Computed values

formula; space group; method; result
CaO6SrTi2; Amm2; r²SCAN; volume of the conventional unit cell (20 atoms) 235.5 Å³
AuCd-type IrMo; -; r²SCAN; "volume of the conventional unit cell 58.92 Å³; number of atoms in the cell 4; volume per atom 14.73 Å³"
O4RhRu; Cmmm; r²SCAN; volume of the conventional unit cell (12 atoms) 124.6 Å³
SrAg2Al; R3m; HSE06; volume of the conventional unit cell (hexagonal axes, 12 atoms) 310.7 Å³
BiCs8O12Pb6Tl; P1; HSE06; "volume of the conventional unit cell 781.8 Å³; number of formula units Z 1"
davemaoite (CaO3Si); Pm-3m; PBEsol; "volume of the conventional unit cell 46.08 Å³; number of formula units Z 1"
Fe6Si6V; Immm; r²SCAN; volume of the conventional unit cell (26 atoms) 315.6 Å³
NaSbSnTe3; P3m1; r2SCAN+rVV10; "volume of the conventional unit cell (Z = 1) 188.9 Å³; volume per atom 31.48 Å³"